DFT results

InGaPSb in Pmm2, No. 25 by DFT (PBEsol) -> unit cell volume 214.3 Å³, number of formula units Z 2
Rb2CuCrCl6 in Fm-3m by DFT (PBE) -> unit cell volume (40 atoms) 970.8 Å³
Ag₃PS₄ (silver thiophosphate) in I4̄2m, No. 121 by MS0 -> unit cell volume 348.1 Å³, number of formula units Z 2, volume per atom 21.76 Å³
TaVSi4 in P2 by DFT (PBE) -> unit cell volume 248.4 Å³, number of atoms in the cell 18, volume per atom 13.80 Å³
YMg2O2(PO4) in P-1 by r2SCAN+rVV10 -> unit cell volume 881.6 Å³, number of atoms in the cell 80
CrSi2-type niobium digermanide by revTPSS -> unit cell volume 142.7 Å³, number of formula units Z 3
LaInGe in P6̄m2, No. 187 by DFT (PBEsol) -> unit cell volume 77.65 Å³, number of formula units Z 1, volume per atom 25.88 Å³
AuScSe₂ in R3̄m, No. 166 by DFT (r2SCAN) -> unit cell volume (hexagonal axes, Z = 3) 313.3 Å³
orthorhombic perovskite yttrium indium oxide by MACE-MPA-0 (machine-learned potential) -> unit cell volume 268.2 Å³, number of formula units Z 4
FePt₂Zn in P4/mmm, No. 123 by N12 -> unit cell volume (Z = 1) 55.09 Å³, volume per atom 13.77 Å³
Li₂O (lithium oxide) in Fm3̄m, No. 225 by PBE0 -> unit cell volume 95.28 Å³, number of atoms in the cell 12, volume per atom 7.940 Å³
Mo₃CB₂ in Amm2, No. 38 by PET-OMAD-S (machine-learned potential) -> unit cell volume 258.6 Å³, number of atoms in the cell 24
InAsSe in Pnma, No. 62 by vdW-DF3-opt2 -> unit cell volume (Z = 4) 319.6 Å³
Sr2RuPdZn in Imm2 by DFT (PBEsol) -> unit cell volume (10 atoms) 224.4 Å³
La₂Co₂PbSi in P4mm, No. 99 by N12 -> unit cell volume (6 atoms) 128.0 Å³
Sc₂Sn₂O₇ in C2/m, No. 12 by DFT (PBEsol) -> unit cell volume 316.6 Å³, number of formula units Z 2
Pt₃Ge in I4/mcm, No. 140 by DFT (r2SCAN) -> unit cell volume 244.3 Å³, number of formula units Z 4, volume per atom 15.27 Å³
TiTe₂ (titanium ditelluride) in Fd3̄m, No. 227 by DFT (PBEsol) -> unit cell volume 1259 Å³, number of formula units Z 16, volume per atom 26.23 Å³
Sc₈C₂O in C2/m, No. 12 by SevenNet-0 (machine-learned potential) -> unit cell volume 394.7 Å³, number of atoms in the cell 22
Eu₂O₃ (europium(III) oxide) in R3̄c, No. 167 by DFT (r2SCAN) -> unit cell volume (hexagonal axes, Z = 6) 465.6 Å³
LuIrSe2S in Pnma by HSE06+D3 -> unit cell volume 371.0 Å³, number of atoms in the cell 20
Sr₂MgN₆C₆O₆ in R3̄, No. 148 by DFT (PBEsol) -> unit cell volume (hexagonal axes, 63 atoms) 662.3 Å³
LaLiCdAs₂ in P3m1, No. 156 by DFT (r2SCAN) -> unit cell volume (Z = 1) 120.2 Å³
Cs12(HF)(SH)6(SeH)4Te in Pm by r2SCAN+rVV10 -> unit cell volume (35 atoms) 958.6 Å³